DFT results

Task: estimate the r²SCAN+rVV10 result for Ca2Os2I (P6_3/mmc).
Answer: volume of the conventional unit cell 263.2 Å³, number of formula units Z 2 and volume per atom 26.32 Å³

Q: What does LDA give for Ni3Si (Pm-3m)?
A: The unit cell volume is 40.28 Å³ and the number of atoms in the cell is 4.

Q: What does LDA give for CuO (Fm-3m)?
A: The unit cell volume is 70.49 Å³ and the number of formula units Z is 4.

Task: estimate the r²SCAN result for Ag3GeTe4 (Pmn2_1).
Answer: cell volume (16 atoms) 495.8 Å³

Q: What does r²SCAN+rVV10 give for Rb2PbCd2Se4 (C2/m)?
A: The volume of the conventional unit cell (Z = 2) is 552.5 Å³.

Task: estimate the vdW-DF-cx result for Heusler Ni2HfAl (Fm-3m).
Answer: unit cell volume (Z = 4) 219.5 Å³

Task: estimate the r²SCAN result for ZrTaRu (I4mm).
Answer: conventional cell volume 106.1 Å³, number of formula units Z 2 and volume per atom 17.68 Å³

Q: What does TPSS give for ordered Ta0.5Nb0.5TiC (P3m1)?
A: The unit cell volume (6 atoms) is 80.63 Å³.